Q: What does DFT-PBEsol give for triclinic Cs2 Pb1 Se6 Sn1 (P1, #1)?
A: The conventional cell volume is 350.2 Å³ and the number of atoms in the cell is 10.

Q: What does HISS+SOC give for trigonal Ga3 P1 Sb2 (P3m1, #156)?
A: The conventional cell volume (Z = 2) is 305.1 Å³.

Q: What does BEEF-vdW give for hexagonal C3 Mo1 Ti1 W1 (P-6, #174)?
A: The conventional cell volume is 63.52 Å³ and the number of formula units Z is 1.

Task: estimate the mBEEF result for tetragonal Ga1 Na1 Te2 (P-4m2, #115).
Answer: conventional cell volume 136.6 Å³ and number of formula units Z 1

Task: estimate the SevenNet-l3i5+D3(BJ) (machine-learned potential) result for rhombohedral Ba2 Hf7 S16 (R-3, #148).
Answer: conventional cell volume (hexagonal axes, Z = 3) 1664 Å³

Q: What does r²SCAN+rVV10 give for cubic Ag1 Al1 Cs2 I6 (Fm-3m, #225)?
A: The conventional cell volume is 1536 Å³ and the number of formula units Z is 4.

Task: estimate the DFT-PBEsol result for ScHf2TaO8 (I-4).
Answer: conventional cell volume 257.8 Å³ and number of atoms in the cell 24

Q: What does PET-OMat-S (machine-learned potential) give for Ca2CuPtN (P4/mmm)?
A: The conventional cell volume is 90.14 Å³ and the number of formula units Z is 1.

Task: estimate the DFT-HSE06 result for trigonal As2 Hg1 O6 (P-31m, #162).
Answer: conventional cell volume (9 atoms) 103.0 Å³

Q: What does r²SCAN+U give for tetragonal Ba3 Mn1 O5 (I4/mcm, #140)?
A: The conventional cell volume is 623.5 Å³, the number of atoms in the cell is 36 and the volume per atom is 17.32 Å³.

Task: estimate the DFT-r2SCAN result for hexagonal As3 Nd1 Zn3 (P6_3/mmc, #194).
Answer: conventional cell volume 308.3 Å³ and number of atoms in the cell 14

Task: estimate the PET-OMAD-S (machine-learned potential) result for orthorhombic La4 O8 Pt1 (Cmmm, #65).
Answer: conventional cell volume (26 atoms) 383.0 Å³ and volume per atom 14.73 Å³